Simulation summary

PBEsol gives CaPb2Te3 [Immm] a unit cell volume (12 atoms) of 394.8 Å³ and a volume per atom of 32.90 Å³.
MACE-MPA-0 (machine-learned potential) predicts that WN [P63/mmc] has a unit cell volume of 80.94 Å³ and a number of formula units Z of 4.
HSE06 predicts that Sb2(SeO3)3 [P21/c] has a unit cell volume of 1002 Å³ and a number of atoms in the cell of 56.
r²SCAN+rVV10 predicts that ordered PbTe0.75Se0.25 [P2/c] has a conventional cell volume (16 atoms) of 525.0 Å³.
revPBE predicts that Cs2CdGe3S8 [P212121] (remark: it relaxed far from the starting structure) has a volume of the unit cell of 1985 Å³ and a number of atoms in the cell of 56.
PBE+SOC predicts that rock-salt AgCl [Fm-3m] has a unit cell volume of 179.5 Å³ and a number of atoms in the cell of 8.
r2SCAN gives MgIrPtIn [F-43m] a volume of the unit cell of 258.1 Å³ and a number of formula units Z of 4.
PET-MAD-S 1.6 (machine-learned potential) gives SrTa2NbC6 [Cm] a cell volume V of 249.1 Å³ and a number of formula units Z of 2.
r2SCAN gives MgPdSn [P-62m] a unit cell volume of 169.9 Å³, a number of atoms in the cell of 9 and a volume per atom of 18.88 Å³.
PET-OMAD-S (machine-learned potential) predicts that K3AlP2 [Ibam] has a unit-cell volume of 679.8 Å³ and a number of formula units Z of 4.
PBEsol gives PdPtB [Fdd2] a conventional cell volume of 607.7 Å³, a number of atoms in the cell of 48 and a volume per atom of 12.66 Å³.
r2SCAN predicts that ordered HgS0.5Se0.5 [I-42d] has a unit cell volume of 443.8 Å³ and a number of atoms in the cell of 16.
r²SCAN+D3 gives MnSiO3 [P21/c] (remark: D3 may have made this false) a conventional cell volume (40 atoms) of 451.2 Å³.
rSCAN gives NbAs [I41md] a unit cell volume (8 atoms) of 140.0 Å³ and a volume per atom of 17.50 Å³.
TM gives Ti2TaBi [P4/mmm] a unit cell volume (4 atoms) of 74.16 Å³.
TM predicts that zinc-blende CoN has a unit cell volume (Z = 4) of 75.26 Å³.
r²SCAN+rVV10 predicts that NaSn2As2 [R-3m] has a unit cell volume (hexagonal axes) of 381.8 Å³ and a number of atoms in the cell of 15.
PBEsol predicts that CoNi3Si4 [Pmc21] has a unit cell volume of 187.4 Å³, a number of formula units Z of 2 and a volume per atom of 11.72 Å³.
GFN1-xTB (tight binding) predicts that WCu7 [Fm-3m] has a conventional cell volume of 466.6 Å³, a number of formula units Z of 4 and a volume per atom of 14.58 Å³.
r2SCAN predicts that Ag2ZnSiO4 [Pc] has a conventional cell volume of 207.7 Å³ and a number of formula units Z of 2.
PET-OMat-S (machine-learned potential) predicts that HfPtNiGa [F-43m] has a conventional cell volume of 248.2 Å³ and a number of atoms in the cell of 16.
r²SCAN+rVV10 predicts that CaLa3Ga4 [Pmmn] has a unit cell volume of 434.1 Å³ and a number of formula units Z of 2.
SevenNet-0 (machine-learned potential) predicts that Mg3ZnO4 [I-42m] has a unit cell volume (16 atoms) of 197.4 Å³ and a volume per atom of 12.34 Å³.
PET-OMAD-S (machine-learned potential) predicts that L12 YPt3 [Pm-3m] has a unit cell volume of 66.93 Å³ and a number of formula units Z of 1.
HSE06 gives GaAs [I4mm] a unit cell volume of 81.20 Å³, a number of formula units Z of 2 and a volume per atom of 20.30 Å³.
PET-OMat-S (machine-learned potential) predicts that LiLu4AlS8 [F-43m] has a unit cell volume (56 atoms) of 1277 Å³ and a volume per atom of 22.81 Å³.
PBE gives ordered Hf0.75Ti0.25O2 [Cmmm] a conventional cell volume of 255.6 Å³, a number of atoms in the cell of 24 and a volume per atom of 10.65 Å³.
BEEF-vdW gives Ru4Ni3PdP4 [P-43m] a cell volume (12 atoms) of 162.6 Å³ and a volume per atom of 13.55 Å³.
PBEsol gives CaCu5-type LaCo5 [P6/mmm] a conventional cell volume (Z = 1) of 83.36 Å³.
r2SCAN gives Cs2NaCo(CN)6 [Fm-3m] a cell volume V of 1284 Å³, a number of formula units Z of 4 and a volume per atom of 20.06 Å³.
HSE06+D3(BJ) gives VWS3Se [P3m1] a volume of the conventional unit cell of 205.0 Å³ and a number of atoms in the cell of 12.
r2SCAN gives PrOs2B2 [Fddd] a unit cell volume of 608.0 Å³ and a number of atoms in the cell of 40.